AuSiAs (C2, #5); DFT (r2SCAN); average phonon frequency of the Au atoms 106 cm⁻¹; average phonon frequency of the Si atoms 333 cm⁻¹; average phonon frequency of the As atoms 194 cm⁻¹
RbFe3(CO3)4 (C2, #5); r2SCAN+U; volume 11.1 Å³ per atom
Y3NbO7 (Pnma, #62); mBEEF (remark: doubtful); electron band mass 1.98 m_0
K3TaF8 (P6_3mc, #186), Ta 4f7/2 core-level photoemission; hybrid DFT (HSE06); BE relative to the VBM 25.19 eV
cubic SrTiO3(100)/tetragonal BiOF(001) interface; r2SCAN+rVV10 with HSE06 band edges; VBO (film relative to the substrate) 0.922 eV
ScSb (Pm-3m); DFT (r2SCAN); shortest Sc–Sb distance 3.14 angstrom
RuCo2Ni (Cm, #8), strained +0.75% in shear between [100] and [010]; DFT (PBEsol); mean distance to the closest neighbouring atom 2.465 angstrom; shortest Ru–neighbor distance in the first coordination shell 2.492 angstrom; first-shell Ru bond distance (max.) 2.548 angstrom
SiTe2 (Ibam), at 6 GPa; DFT-LDA; frequency of the lowest Γ-point optical mode (negative values denote imaginary frequencies) 39.17 cm⁻¹
Sr(OH)Cl (P63mc); r2SCAN shifted to the HSE06 gap; long-wavelength limit of the optical refractive index n_∞ 1.63; high-frequency relative permittivity 2.66; real refractive index (589 nm) 1.65; long-wavelength birefringence 0.007; birefringence value (Δn) at λ = 589 nm 0.009; Abbe's number 53
Mn3Ni (P63/mmc); DFT (r2SCAN); ⟨q_Bader⟩(Mn) 0.26 e; ⟨q_Bader⟩(Ni) -0.79 e
NdCo2In (Pmma); DFT (r2SCAN); formation energy from the elements -0.24 eV/atom
Sc11Ge10 (101) (I4/mmm, #139); DFT (r2SCAN); vacuum work function 4.30 eV
Ni3Ga2Al (P4/mmm), (110) surface, 4.0 Å film; HSE12; calculated electronic band gap 0.00 eV
cubic PdCu3(110)/hexagonal GaN(11-20); r2SCAN+rVV10; shortest interatomic distance across the interface 1.96 angstrom; interfacial dipole shift -0.195 eV
Ba2SrMg (F-43m, #216); AM05+SOC; formation energy from the elements 0.05 eV/atom
TlAlPo2 (I4/mcm, #140), (001) in-plane biaxial strain of +1.5%; DFT (r2SCAN); median optical excitation energy 3.339 eV; strain energy per atom 1.876 meV/atom; average of the two in-plane principal stresses (tension taken as positive) 0.621 GPa
NaEu(SeO4)2 (P-1, #2); hybrid DFT (HSE06); calculated electronic band gap 2.93 eV
KBa4Bi3O (I4/mcm, #140), 300 K; r2SCAN+rVV10; phonon thermal conductivity along the a axis 0.99 W/mK; κ_lat (b axis) 0.99 W/mK; κ_L,c 1.1 W/mK
anatase (TiO2), lanthanum-on-titanium substitution (La_Ti), growth conditions giving the lowest defect formation energy; r2SCAN with HSE06 band edges; defect formation energy E^f for a mid-gap Fermi level 3.97 eV
Tl3AuO6 (P-1); DFT (r2SCAN); ⟨q_Bader⟩(Tl) 1.63 e; ⟨q_Bader⟩(Au) 1.18 e; ⟨q_Bader⟩(O) -1.01 e
CaAsS3 (R-3, #148), same cell size and shape as CaPS3; rev-vdW-DF2; calculated electronic band gap 1.86 eV
LiBaAs (P-6m2); G0W0 with spin-orbit coupling; calculated electronic band gap 1.41 eV
Cs8In2O7 (P21/c); r2SCAN+rVV10; second-order elastic constant C44 12.0 GPa; second-order elastic constant C55 9.3 GPa; second-order elastic constant C66 11.1 GPa; second-order elastic constant C15 2.4 GPa; second-order elastic constant C25 -0.4 GPa; second-order elastic constant C35 0.6 GPa
C10H8O6Pb (C2/c, #15); r2SCAN+rVV10; second-order elastic constant C46 -0.4 GPa
Fe3Ni3Ga2 (Fmmm, #69); PBEsol+SOC; net magnetic moment μ 1.02 μ_B/atom
HfTeH2 (R3m, #160); DFT-LDA; frequency of the lowest Γ-point optical mode (negative values denote imaginary frequencies) 141.8 cm⁻¹
NaRhSe2 (P-3m1, #164); DFT (PBEsol) (remark: doubtful: two programs disagree under PBEsol); frequency of the lowest Γ-point optical mode (negative values denote imaginary frequencies) 132.1 cm⁻¹
Al2CO (I-42d); DFT (PBEsol); frequency of the lowest Γ-point optical mode (negative values denote imaginary frequencies) 264.3 cm⁻¹
3R-CuInO2, copper vacancy defect (Vac_Cu), growth conditions giving the lowest defect formation energy; r2SCAN with HSE06 band edges; formation energy in the 0 charge state with the Fermi level at the valence band maximum 2.09 eV; formation energy in the -1 charge state with the Fermi level at the valence band maximum 2.20 eV
Fe2Ni (P-3m1, #164); DFT (r2SCAN); color coordinate L* 81; CIELAB red-green coordinate a* 1; CIELAB b* 1; C* (CIELAB color) 2
Sr2Ag2Ga (C2/m, #12); DFT (r2SCAN); C_abs/V of a small sphere in water (400–700 nm) 31 μm²/μm³; C_abs/V of a small sphere in water (700–1350 nm) 6.3 μm²/μm³
K2Sb2TeS3 (P1); r2SCAN+rVV10; volume 31.7 Å³ per atom